Simulation summary

Within DFT (PBE), Cu2GaAlO4 [C2/m] is found to have a unit cell volume of 173.6 Å³, a number of atoms in the cell of 16 and a volume per atom of 10.85 Å³.

hcp Zr was studied in EAM (force field), where its unit cell volume (2 atoms) equals 46.81 Å³.